DFT results

- LiCd<sub>2</sub>GaSe<sub>4</sub> (I-4): hybrid DFT (HSE06) formation energy per atom -0.90 eV/atom
- MgCdBe<sub>2</sub>Te<sub>4</sub> (P3m1): r2SCAN+D3(BJ) (remark: doubtful: it includes the strain energy of another functional's geometry) formation energy per atom -0.52 eV/atom
- Mg<sub>3</sub>Cu<sub>2</sub> (P-3m1): DFT (LDA) (remark: doubtful: it includes the strain energy of another functional's geometry) formation energy per atom -0.01 eV/atom
- K2UTcO6 (Fm-3m): DFT (r2SCAN) formation energy per atom -2.52 eV/atom
- Ba<sub>2</sub>RhPt<sub>3</sub>Sn<sub>4</sub> (P-4m2): DFT (r2SCAN) formation energy per atom -0.81 eV/atom
- CmBr<sub>2</sub>Cl<sub>6</sub> (P-1): r2SCAN+rVV10 formation energy per atom -1.10 eV/atom
- In<sub>2</sub>Ga<sub>3</sub>As<sub>3</sub>S<sub>3</sub> (Pmm2): DFT (r2SCAN) formation energy per atom -0.57 eV/atom
- SrCaTi<sub>2</sub>O<sub>6</sub> (Cmcm): hybrid DFT (HSE06) formation energy per atom -3.26 eV/atom
- GaAtBr (P1): r2SCAN+rVV10 formation energy per atom -0.56 eV/atom
- LaPdPtGa (P-6m2): DFT (r2SCAN) formation energy per atom -0.99 eV/atom
- Ba<sub>2</sub>CaB<sub>2</sub>Se<sub>6</sub> (C2/m): hybrid DFT (HSE06) formation energy per atom -1.30 eV/atom
- ThOsAlH2 (P63/mmc): DFT (r2SCAN) formation energy per atom -0.53 eV/atom